{"compound": "CsCl-type CoGa", "method": "r²SCAN+SOC", "volume of the conventional unit cell (2 atoms) [Å³]": 23.00}
{"compound": "Ru2Si", "space_group": "Pnma", "method": "r2SCAN", "volume of the conventional unit cell [Å³]": 155.9, "number of formula units Z": 4}
{"compound": "La2TiN2Te2", "space_group": "I4/mmm", "method": "SCAN+rVV10", "volume of the conventional unit cell [Å³]": 298.8, "number of formula units Z": 2}
{"compound": "Sc5Ga3", "space_group": "P63/mcm", "method": "r²SCANh", "volume of the conventional unit cell [Å³]": 337.0, "number of atoms in the cell": 16}
{"compound": "Ag2N2C2SO", "space_group": "Pm", "method": "MACE-MPA-0+D3(BJ) (machine-learned potential)", "remark": "doubtful: it relaxed to a cell whose proportions differ from the given one's by over 8%", "volume of the conventional unit cell (Z = 1) [Å³]": 135.6, "volume per atom [Å³]": 16.95}
{"compound": "Cu2HgPbTe4", "space_group": "I-42m", "method": "r2SCAN", "volume of the conventional unit cell (16 atoms) [Å³]": 498.4}
{"compound": "hexagonal CrSi2", "method": "PBEsol", "volume of the conventional unit cell (Z = 3) [Å³]": 104.3, "volume per atom [Å³]": 11.59}
{"compound": "BaZnF4", "space_group": "Cmc21", "method": "r2SCAN", "volume of the conventional unit cell (Z = 4) [Å³]": 355.7, "volume per atom [Å³]": 14.82}